Computed values

Formula  Symmetry  Case  Theory  Result  lab value
ScCuSn  P63mc  -  r2SCAN  hull distance 18 meV per atom; atomisation energy per atom 4.32 eV atom⁻¹; density of states at the Fermi level 0.15 per eV per atom; Sommerfeld parameter γ from the bare DOS at E_F 1.05 mJ/(mol K²); D_calc 6.59 g/cm³; DFT+SOC formation energy -0.589 eV atom⁻¹  -
CsRbCa2Bi2  P4mm  -  r²SCAN+rVV10  isochoric molar heat capacity at 50 K 91.8 J/(mol K); isochoric molar heat capacity at 100 K 126.0 J/(mol K); isochoric molar heat capacity at 200 K 142.8 J/(mol K); isochoric molar heat capacity at 298 K 146.4 J/(mol K); isochoric molar heat capacity at 600 K 148.8 J/(mol K); isochoric molar heat capacity at 1000 K 149.4 J/(mol K)  -
ThHg3  P63/mmc  -  r2SCAN  hull distance 0.0 meV per atom; atomisation energy per atom 2.14 eV atom⁻¹; density of states at the Fermi level 0.52 per eV per atom; Sommerfeld parameter γ from the bare DOS at E_F 4.88 mJ/(mol K²); D_calc 13.92 g/cm³; DFT+SOC formation energy -0.370 eV atom⁻¹  ThHg3 (Ni3Sn type, P63/mmc): density 14.39 g/cm³ (calculated from X-ray lattice parameters)
C5H6O6U  P21/c  -  r²SCAN+rVV10  isochoric molar heat capacity at 50 K 49 J/(mol K); isochoric molar heat capacity at 100 K 99 J/(mol K); isochoric molar heat capacity at 200 K 158 J/(mol K); isochoric molar heat capacity at 298 K 203 J/(mol K); isochoric molar heat capacity at 600 K 302 J/(mol K); isochoric molar heat capacity at 1000 K 367 J/(mol K)  -
IrGe4  P3121  -  r2SCAN  vibrational entropy S_vib at T = 50 K 15.0 J/(mol K); vibrational entropy S_vib at T = 100 K 55.5 J/(mol K); vibrational entropy S_vib at T = 200 K 123.5 J/(mol K); vibrational entropy S_vib at T = 298 K 169.5 J/(mol K); vibrational entropy S_vib at T = 600 K 254.0 J/(mol K); vibrational entropy S_vib at T = 1000 K 317.0 J/(mol K)  -
cubic strontium disilicide (SrSi2)  -  -  r2SCAN  lowest q = 0 optical phonon frequency ν_opt (minus sign if imaginary) 66.51 cm⁻¹; linear CTE α_avg (300 K) 11.12 ×10⁻⁶ K⁻¹; Grüneisen parameter at room temperature 1.339; C_p at room temperature 68.49 J/(mol K); entropy S at T = 298.15 K 90.00 J/(mol K)  -
Sr2NiIr3Ga4  P-4m2  -  r2SCAN  hull distance 39 meV per atom; atomisation energy per atom 4.67 eV atom⁻¹; density of states at the Fermi level 0.38 per eV per atom; Sommerfeld parameter γ from the bare DOS at E_F 9.0 mJ/(mol K²); D_calc 9.68 g/cm³; DFT+SOC formation energy -0.558 eV atom⁻¹  -
La2Ni2Al  P4/mbm  -  r2SCAN  hull distance 73 meV per atom; atomisation energy per atom 4.50 eV atom⁻¹; density of states at the Fermi level 0.70 per eV per atom; Sommerfeld parameter γ from the bare DOS at E_F 8.25 mJ/(mol K²); D_calc 6.58 g/cm³  -
Ni5Al  Cmmm  -3% strain applied along the [001] axis  PBEsol+DMFT  γ 46.014 mJ/(mol K²)  -
YFeSc2O6  Pc  -  PET-OMat, harmonic, at constant volume, on a structure that the potential relaxed and DFT didn't  harmonic heat capacity at 298 K by a learned potential 198 J/(mol K)  -
Tl3NpTe4  Cmmm  -  r²SCAN+rVV10  hull distance 73 meV per atom; atomisation energy per atom 3.34 eV atom⁻¹; density of states at the Fermi level 0.45 per eV per atom; Sommerfeld parameter γ from the bare DOS at E_F 8.48 mJ/(mol K²); D_calc 8.22 g/cm³; DFT+SOC formation energy -0.544 eV atom⁻¹  -
Sc2Ni3Ge5  Cmc21  -  PBEsol+DMFT at 600 K with a fixed double counting  magnetic-ion character at the poorer band edge in DMFT, set to 0 if gapless or if a wide band determines the gap 0.00 %; electronic heat capacity coefficient by DMFT 10.8 mJ/(mol K²)  -
ScPd2Ga  P63/mmc  -  PBEsol+DMFT  γ 6.328 mJ/(mol K²)  -
AuBi2Se  R-3m  -  r²SCAN+rVV10  hull distance 80 meV per atom; atomisation energy per atom 3.01 eV atom⁻¹; density of states at the Fermi level 0.46 per eV per atom; Sommerfeld parameter γ from the bare DOS at E_F 4.36 mJ/(mol K²); D_calc 11.04 g/cm³; DFT+SOC formation energy -0.059 eV atom⁻¹  -
NbNiIrGa  I-4m2  -  r2SCAN  hull distance 40 meV per atom; atomisation energy per atom 5.75 eV atom⁻¹; density of states at the Fermi level 0.13 per eV per atom; Sommerfeld parameter γ from the bare DOS at E_F 1.16 mJ/(mol K²); D_calc 12.05 g/cm³; DFT+SOC formation energy -0.487 eV atom⁻¹  -
Ni5AuTe8  F-43m  -  r2SCAN  hull distance 21 meV per atom; atomisation energy per atom 3.39 eV atom⁻¹; density of states at the Fermi level 0.54 per eV per atom; Sommerfeld parameter γ from the bare DOS at E_F 17.8 mJ/(mol K²); D_calc 7.84 g/cm³; DFT+SOC formation energy -0.182 eV atom⁻¹  -
Ba6Co2ON6  R-3  -  r2SCAN  hull distance 35 meV per atom; atomisation energy per atom 4.42 eV atom⁻¹; density of states at the Fermi level 0.30 per eV per atom; Sommerfeld parameter γ from the bare DOS at E_F 10.6 mJ/(mol K²); D_calc 5.54 g/cm³  -
Ce6Mg23Sb  Fm-3m  -  r2SCAN  hull distance 0.0 meV per atom; atomisation energy per atom 2.36 eV atom⁻¹; density of states at the Fermi level 0.71 per eV per atom; Sommerfeld parameter γ from the bare DOS at E_F 50.1 mJ/(mol K²); D_calc 3.23 g/cm³  -
HoPS4 (holmium thiophosphate)  I41/acd  -  r2SCAN  isochoric molar heat capacity at 50 K 36.6 J/(mol K); isochoric molar heat capacity at 100 K 74.4 J/(mol K); isochoric molar heat capacity at 200 K 112.2 J/(mol K); isochoric molar heat capacity at 298 K 128.4 J/(mol K); isochoric molar heat capacity at 600 K 143.4 J/(mol K); isochoric molar heat capacity at 1000 K 147.6 J/(mol K)  -
MoWB  P4/mbm  -  PBEsol+DMFT  γ 4.977 mJ/(mol K²)  -
Ir2CoAl  P3m1  -  PBEsol+DMFT  γ 12.120 mJ/(mol K²)  -
Sr5AgAu2  I4/mcm  -  r2SCAN  hull distance 3 meV per atom; atomisation energy per atom 2.85 eV atom⁻¹; density of states at the Fermi level 0.59 per eV per atom; Sommerfeld parameter γ from the bare DOS at E_F 11.04 mJ/(mol K²); D_calc 5.67 g/cm³; DFT+SOC formation energy -0.516 eV atom⁻¹  -
Ca2LaAl9  R-3m  -  r2SCAN  hull distance 0.0 meV per atom; atomisation energy per atom 3.71 eV atom⁻¹; density of states at the Fermi level 0.48 per eV per atom; Sommerfeld parameter γ from the bare DOS at E_F 13.6 mJ/(mol K²); D_calc 3.12 g/cm³  -
AgTa2F12  P-1  -  r²SCAN+rVV10  isochoric molar heat capacity at 50 K 90 J/(mol K); isochoric molar heat capacity at 100 K 176 J/(mol K); isochoric molar heat capacity at 200 K 264 J/(mol K); isochoric molar heat capacity at 298 K 308 J/(mol K); isochoric molar heat capacity at 600 K 352 J/(mol K); isochoric molar heat capacity at 1000 K 366 J/(mol K)  -
anti-Th3P4-type La4Bi3  -  -  r²SCAN+rVV10  hull distance 16 meV per atom; atomisation energy per atom 4.64 eV atom⁻¹; density of states at the Fermi level 0.68 per eV per atom; Sommerfeld parameter γ from the bare DOS at E_F 11.27 mJ/(mol K²); D_calc 8.19 g/cm³; DFT+SOC formation energy -1.109 eV atom⁻¹  -
ZrNbAu2Ge4  P4mm  -  r2SCAN  hull distance 109 meV per atom; atomisation energy per atom 4.60 eV atom⁻¹; density of states at the Fermi level 0.25 per eV per atom; Sommerfeld parameter γ from the bare DOS at E_F 4.80 mJ/(mol K²); D_calc 10.26 g/cm³; DFT+SOC formation energy -0.293 eV atom⁻¹  -
Sc6C2NS2  C2/m  -  r2SCAN  hull distance 6 meV per atom; atomisation energy per atom 6.08 eV atom⁻¹; density of states at the Fermi level 0.27 per eV per atom; Sommerfeld parameter γ from the bare DOS at E_F 6.9 mJ/(mol K²); D_calc 3.57 g/cm³  -
TiCoPdAl  F-43m  -  r2SCAN  hull distance 32 meV per atom; atomisation energy per atom 4.93 eV atom⁻¹; density of states at the Fermi level 0.39 per eV per atom; Sommerfeld parameter γ from the bare DOS at E_F 3.72 mJ/(mol K²); D_calc 7.18 g/cm³  -
Hf2Ir2Co2GaAl  P-4m2  -  PBEsol+DMFT  γ 39.840 mJ/(mol K²)  -
Os2MnAl  Fm-3m  -  r2SCAN  hull distance 0.0 meV per atom; atomisation energy per atom 6.09 eV atom⁻¹; density of states at the Fermi level 0.36 per eV per atom; Sommerfeld parameter γ from the bare DOS at E_F 3.40 mJ/(mol K²); D_calc 14.48 g/cm³; DFT+SOC formation energy -0.310 eV atom⁻¹  -
La2Ir3PtSn4  P-4m2  -  r2SCAN  hull distance 30 meV per atom; atomisation energy per atom 5.53 eV atom⁻¹; density of states at the Fermi level 0.55 per eV per atom; Sommerfeld parameter γ from the bare DOS at E_F 12.9 mJ/(mol K²); D_calc 11.43 g/cm³; DFT+SOC formation energy -0.714 eV atom⁻¹  -
Sr2MgPt4Ga3  P-4m2  -  r2SCAN  hull distance 0.0 meV per atom; atomisation energy per atom 4.58 eV atom⁻¹; density of states at the Fermi level 0.44 per eV per atom; Sommerfeld parameter γ from the bare DOS at E_F 10.3 mJ/(mol K²); D_calc 9.95 g/cm³; DFT+SOC formation energy -0.900 eV atom⁻¹  -